Calculated properties

WC predicts that A15 Ti3Ir has a DOS near EF (about ±0.4 eV) of 1.347 states/eV per atom. r²SCAN gives YPtGe2 (Cmcm) a DOS near EF (about ±0.4 eV) of 0.302 states/eV per atom. r²SCAN predicts that cubic TiAs (No. 198) has a DOS near EF (about ±0.4 eV) of 0.474 states/eV per atom. GGA-PBEsol gives the (100) surface of Y3CuO (Cmcm) (5.3 Å film) a DOS near EF (about ±0.4 eV) of 1.054 states/eV per atom. r²SCAN gives tetragonal Ca3La5 (No. 123) a DOS near EF (about ±0.4 eV) of 1.406 states/eV per atom. GGA-PBEsol predicts that orthorhombic U4B3C5 (No. 25) has a DOS near EF (about ±0.4 eV) of 1.082 states/eV per atom. r²SCAN predicts that orthorhombic TiRh (No. 63) has a DOS near EF (about ±0.4 eV) of 0.903 states/eV per atom. HSE predicts that AuCu3-type PuAl3 ((001) plane strained biaxially by +1.5%) has a DOS near EF (about ±0.4 eV) of 0.542 states/eV per atom. AM05 predicts that tetragonal PdPt5Cu2 (No. 139) has a DOS near EF (about ±0.4 eV) of 1.255 states/eV per atom. GFN1-xTB (tight binding) predicts that a neutral S-site vacancy (next to 1 Nb and 2 W) in orthorhombic NbW3S6Se2 (No. 44) (24 atoms/cell) has a DOS near EF (about ±0.4 eV) of 0.242 states/eV per atom. r2SCAN+SOC predicts that a neutral Si-site vacancy in orthorhombic Ba2CuGeSi2 (No. 69) (24 atoms/cell) has a DOS near EF (about ±0.4 eV) of 0.403 states/eV per atom. r²SCAN predicts that hexagonal Pd3InSn2 (No. 191) (P6/mmm configuration, 30% heteroatomic pairs) has a DOS near EF (about ±0.4 eV) of 0.444 states/eV per atom. r²SCAN gives orthorhombic BaTeSeS (No. 25) a DOS near EF (about ±0.4 eV) of 0.188 states/eV per atom and a mixing energy relative to BaTeSe2 and BaTeS2 in the P4mm structure of 13.30 meV/atom. mBEEF gives Na at the In position in β-W-type Nb3In (1 out of 8) a DOS near EF (about ±0.4 eV) of 1.239 states/eV per atom. r²SCAN gives cubic Fe4AlGe3 (No. 229) a DOS near EF (about ±0.4 eV) of 0.425 states/eV per atom, a Γ-point frequency of the computational cell's topmost phonon branch of 376.6 cm^-1 and a mixing energy relative to FeAl and FeGe in the Pm-3m structure of -54.33 meV/atom. GGA-PBEsol gives a neutral Mg-on-La antisite defect in tetragonal Mg6LaCu2 (No. 123) (72 atoms/cell) a DOS near EF (about ±0.4 eV) of 0.528 states/eV per atom. revTPSS predicts that Mg3Rh3Bi (R-3m) has a DOS near EF (about ±0.4 eV) of 0.432 states/eV per atom. LDA predicts that orthorhombic MnFe2Ga3 (No. 65) has a DOS near EF (about ±0.4 eV) of 0.788 states/eV per atom and a max. atomic spin moment ms of 2.530 μB. HSE predicts that Pd at the Cu position in tetragonal Ni2CuAl3 (No. 123) (1 out of 4) has a DOS near EF (about ±0.4 eV) of 0.229 states/eV per atom. HSEsol predicts that a neutral Mo-on-W antisite defect in orthorhombic ordered CrW0.5Mo0.5C2 (No. 25) (32 atoms/cell) has a DOS near EF (about ±0.4 eV) of 0.196 states/eV per atom. v2-sregTM gives orthorhombic Ni6Pd2Sn3Sb (No. 25) a DOS near EF (about ±0.4 eV) of 0.644 states/eV per atom. r²SCAN predicts that Fe8B3C (P422) has a DOS near EF (about ±0.4 eV) of 0.470 states/eV per atom, a spin polarization near EF of -42.11 % and a max. atomic spin moment ms of 2.467 μB. HSE gives trigonal Nb5MoN6 (No. 162) a DOS near EF (about ±0.4 eV) of 0.279 states/eV per atom and a mixing energy relative to MoN and NbN in the P63/mmc structure of -11.90 meV/atom. TM gives P at the N position (site 2 of 2) in hexagonal Zr4InN3 (No. 194) (1 out of 18) a DOS near EF (about ±0.4 eV) of 0.295 states/eV per atom. HSE03 predicts that orthorhombic CsGaP (No. 71) has a DOS near EF (about ±0.4 eV) of 0.136 states/eV per atom. MN15-L predicts that a neutral Te-site vacancy in orthorhombic Nb5Te (No. 65) (24 atoms/cell) has a DOS near EF (about ±0.4 eV) of 0.922 states/eV per atom. GGA-PBEsol predicts that a neutral Ga vacancy in ZrPtGa (P63/mmc) (36-atom cell) has a DOS near EF (about ±0.4 eV) of 0.617 states/eV per atom. r2SCAN-L predicts that Cd substituting for Ta in theta-TaN (P-6m2) (1 in 18) has a DOS near EF (about ±0.4 eV) of 0.190 states/eV per atom. HSE predicts that a neutral Ir vacancy in IrAl5 (I4/mcm) (48-atom cell) has a DOS near EF (about ±0.4 eV) of 0.253 states/eV per atom. mBEEF predicts that trigonal Sr3Ta2TiO9 (No. 164) (uniaxial [11-20] strain of -1.6%) has a DOS near EF (about ±0.4 eV) of 0.230 states/eV per atom, an E_strain of 2.657 meV/atom and a uniaxial stress (tension positive) of -3.908 GPa. LAK predicts that Mg substituting for Ca in Ca2PtAl3 (R-3m) (25% Mg) has a DOS near EF (about ±0.4 eV) of 0.385 states/eV per atom. GGA-PBEsol gives rhombohedral La4ZnAg2Ga (No. 166) (R-3m configuration, 50% heteroatomic pairs) a DOS near EF (about ±0.4 eV) of 0.960 states/eV per atom and a ΔE relative to the R-3m ordered structure (100% unlike pairs) of -13.86 meV/atom.